First-principles data

Compound, Symmetry, Functional, Result
Ti2FeCo3, "P-3m1, no. 164", DFT (r2SCAN), avg. Bader vol. (Ti) 9.5 Å3; avg. Bader vol. (Fe) 12.3 Å3; avg. Bader vol. (Co) 14.9 Å3
Nb2WAu, "Cmmm, no. 65", DFT (r2SCAN), avg. Bader vol. (Nb) 15.2 Å3; avg. Bader vol. (W) 18.5 Å3; avg. Bader vol. (Au) 19.7 Å3
RbLa2Cl6, C2/c, r²SCAN+rVV10, avg. Bader vol. (Rb) 28.3 Å3; avg. Bader vol. (La) 21.4 Å3; avg. Bader vol. (Cl) 30.4 Å3
Tl2AgNpBr8, "P2/m, no. 10", r²SCAN+U, avg. Bader vol. (Tl) 31.1 Å3; avg. Bader vol. (Ag) 19.6 Å3; avg. Bader vol. (Np) 19.8 Å3; avg. Bader vol. (Br) 39.5 Å3
BaMg4Ge2, "P42/mnm, no. 136", DFT (r2SCAN), avg. Bader vol. (Ba) 28.1 Å3; avg. Bader vol. (Mg) 11.7 Å3; avg. Bader vol. (Ge) 47.4 Å3
CaMnPdAs2, "I-4m2, no. 119", DFT (r2SCAN), avg. Bader vol. (Ca) 14.2 Å3; avg. Bader vol. (Mn) 13.1 Å3; avg. Bader vol. (Pd) 20.4 Å3; avg. Bader vol. (As) 24.4 Å3
Y2HfFe9, "R-3m, no. 166", DFT (r2SCAN), avg. Bader vol. (Y) 14.8 Å3; avg. Bader vol. (Hf) 15.9 Å3; avg. Bader vol. (Fe) 15.1 Å3
La3Ni2Rh2As4, "P-3m1, no. 164", DFT (r2SCAN), avg. Bader vol. (La) 21.5 Å3; avg. Bader vol. (Ni) 16.3 Å3; avg. Bader vol. (Rh) 20.0 Å3; avg. Bader vol. (As) 21.9 Å3
Mo2Ni3Si, P63/mmc, DFT (r2SCAN), avg. Bader vol. (Mo) 13.9 Å3; avg. Bader vol. (Ni) 11.0 Å3; avg. Bader vol. (Si) 11.3 Å3
RbCuCrTe2S, "P21/m, no. 11", r²SCAN+rVV10, avg. Bader vol. (Rb) 27.3 Å3; avg. Bader vol. (Cu) 14.3 Å3; avg. Bader vol. (Cr) 10.8 Å3; avg. Bader vol. (Te) 38.2 Å3; avg. Bader vol. (S) 25.1 Å3
MgPtAuIn, "F-43m, no. 216", DFT (r2SCAN), avg. Bader vol. (Mg) 5.5 Å3; avg. Bader vol. (Pt) 25.2 Å3; avg. Bader vol. (Au) 23.6 Å3; avg. Bader vol. (In) 15.8 Å3
LaAg2Ga2, "P4/nmm, no. 129", DFT (r2SCAN), avg. Bader vol. (La) 23.4 Å3; avg. Bader vol. (Ag) 22.4 Å3; avg. Bader vol. (Ga) 18.8 Å3
beta-FeSO4, -, r²SCAN+U, avg. Bader vol. (Fe) 10.1 Å3; avg. Bader vol. (S) 3.4 Å3; avg. Bader vol. (O) 14.4 Å3
Ca3Au, "P21/m, no. 11", DFT (r2SCAN), avg. Bader vol. (Ca) 26.4 Å3; avg. Bader vol. (Au) 56.0 Å3
KYGeS4, "P21, no. 4", r²SCAN+rVV10, avg. Bader vol. (K) 21.6 Å3; avg. Bader vol. (Y) 14.7 Å3; avg. Bader vol. (Ge) 12.0 Å3; avg. Bader vol. (S) 31.4 Å3
Sc2PdSi3, "Fmmm, no. 69", DFT (r2SCAN), avg. Bader vol. (Sc) 11.4 Å3; avg. Bader vol. (Pd) 23.1 Å3; avg. Bader vol. (Si) 19.2 Å3
Ca2MnN3, "Cmce, no. 64", DFT (r2SCAN), avg. Bader vol. (Ca) 12.4 Å3; avg. Bader vol. (Mn) 8.1 Å3; avg. Bader vol. (N) 16.0 Å3
Na3Sc3TeS8, "R-3m, no. 166", DFT (r2SCAN), avg. Bader vol. (Na) 9.3 Å3; avg. Bader vol. (Sc) 10.2 Å3; avg. Bader vol. (Te) 18.7 Å3; avg. Bader vol. (S) 31.1 Å3
Rb4MgH6, P4/mnc, DFT (r2SCAN), avg. Bader vol. (Rb) 30.4 Å3; avg. Bader vol. (Mg) 6.2 Å3; avg. Bader vol. (H) 18.3 Å3
Rh2VGe, "Pmmn, no. 59", DFT (r2SCAN), avg. Bader vol. (Rh) 16.0 Å3; avg. Bader vol. (V) 9.4 Å3; avg. Bader vol. (Ge) 13.5 Å3
Au5Zn3, "Immm, no. 71", DFT (r2SCAN), avg. Bader vol. (Au) 19.0 Å3; avg. Bader vol. (Zn) 11.5 Å3
CrHf3Te8, "R-3m, no. 166", r²SCAN+rVV10, avg. Bader vol. (Cr) 12.4 Å3; avg. Bader vol. (Hf) 14.7 Å3; avg. Bader vol. (Te) 38.7 Å3
Y3S2, "R-3c, no. 167", DFT (r2SCAN), avg. Bader vol. (Y) 22.6 Å3; avg. Bader vol. (S) 27.7 Å3
BaCeAuSe3, "Cmcm, no. 63", r²SCAN+rVV10, avg. Bader vol. (Ba) 26.9 Å3; avg. Bader vol. (Ce) 20.5 Å3; avg. Bader vol. (Au) 24.1 Å3; avg. Bader vol. (Se) 31.8 Å3